First-principles data

Task: estimate the DFT (PBEsol) result for Cr7Al2 (P-3m1).
Answer: density 6.544 g/cm³, mean distance to the nearest neighbour 2.343 Å, lattice constant a 4.080 Å, lattice constant c 7.358 Å and mean distance from the Cr site to its first shell of neighbours 2.540 Å

Task: estimate the r2SCAN meta-GGA result for La2Co4GeSi3 (P4mm).
Answer: plasma frequency 3.34 eV, rms Fermi velocity 3.43 ×10⁵ m/s, resistivity times mean free path 16.6 ×10⁻¹⁶ Ω m², lowest plasma frequency 3.07 eV, highest plasma frequency 3.82 eV and resistivity times mean free path along best axis 13.6 ×10⁻¹⁶ Ω m²